Calculated properties

Within r2SCAN, MoPt [P4/mmm] is found to have an E_above_hull of 66 meV per atom, a cohesive energy per atom of 5.94 eV per atom, a density of states at the Fermi level of 0.56 per eV per atom, a bare linear specific-heat coefficient γ_b of 2.62 mJ/(mol K²), a density of 15.91 g/cm3 and a formation energy with SOC of -0.279 eV per atom. In the lab, MoPt (phase not stated) shows a density of 15.7 g/cm³ (approximate). Within r2SCAN+rVV10, SeSr3Te2 [Immm] is found to have a heat capacity at 50 K and constant volume of 76.2 J/(mol K), a heat capacity at 100 K and constant volume of 123.0 J/(mol K), a heat capacity at 200 K and constant volume of 142.2 J/(mol K), a heat capacity at 298 K and constant volume of 146.4 J/(mol K), a heat capacity at 600 K and constant volume of 148.8 J/(mol K) and a heat capacity at 1000 K and constant volume of 149.4 J/(mol K).